First-principles data

With HSE06, we obtain for rubidium lead phosphide (Rb4PbP2) (space group R-3m) a unit cell volume (hexagonal axes, 21 atoms) of 940.7 Å³ and a volume per atom of 44.80 Å³.
With r2SCAN, we obtain for SiPd (space group I-4m2) a unit cell volume of 62.24 Å³, a number of formula units Z of 2 and a volume per atom of 15.56 Å³.
With PBEsol, we obtain for Mo4S7Te (space group R3m) a unit cell volume (hexagonal axes, 36 atoms) of 665.4 Å³.
With r2SCAN, we obtain for Cs2Pb2(CO3)2(O2) (space group C2/m) a unit cell volume (Z = 2) of 537.0 Å³.
Calculations on Mn6SbCoO12 (space group P1) with PBE+U yield a conventional cell volume of 216.2 Å³, a number of atoms in the cell of 20 and a volume per atom of 10.81 Å³.
With PET-OMat-S (machine-learned potential), we obtain for Nb2WCrN4 (space group Fmm2) a volume of the unit cell of 326.4 Å³ and a number of formula units Z of 4.
Calculations on Pd8Zr27N24 (space group R32) with r2SCAN yield a cell volume V (hexagonal axes) of 2301 Å³ and a number of atoms in the cell of 177.
With r²SCAN+rVV10, we obtain for Pr3Si2S8Br (space group C2/c) a volume of the conventional unit cell of 1321 Å³, a number of atoms in the cell of 56 and a volume per atom of 23.59 Å³.
With r2SCAN, we obtain for rubidium mercury oxide (RbHgO) (space group I4/mmm) a unit cell volume of 330.6 Å³ and a number of formula units Z of 4.
With PBE+D3(BJ), we obtain for cadmium indium tin oxide (CdIn2SnO4) (space group P-3m1) a unit-cell volume (8 atoms) of 137.6 Å³.
Calculations on calcium beryllium nitride (Ca2BeN2) (space group I4/mmm) with r2SCAN yield a volume of the conventional unit cell of 144.5 Å³ and a number of atoms in the cell of 10.
With PBE, we obtain for GaHfN2F (space group P-6m2) a unit cell volume (5 atoms) of 62.40 Å³ and a volume per atom of 12.48 Å³.